First-principles data

formula  functional  remark  electron barrier [eV]  hole barrier [eV]
P4/mmm NbRu(101)/F-43m YNiSb(110)  r2SCAN+rVV10 with HSE06 band edges  this method failed a lab check: a barrier's change between two metals on one substrate  -0.0156  0.416